Simulation summary

1. Ba2Bi3 (No. 71): r²SCAN+rVV10 Fermi-level density of states g(E_F) in the presence of SOC 0.45 per eV per atom
2. Fe3Rh2Ir6 (No. 2): DFT (r2SCAN) Fermi-level density of states g(E_F) in the presence of SOC 0.79 per eV per atom, SOC-corrected cohesive energy 5.79 eV per atom
3. Ti6TaSn3 (P21/m): DFT (r2SCAN) Fermi-level density of states g(E_F) in the presence of SOC 0.68 per eV per atom
4. Ca2NiTaO6 (P21/m): r²SCAN+U Fermi-level density of states g(E_F) in the presence of SOC 0.17 per eV per atom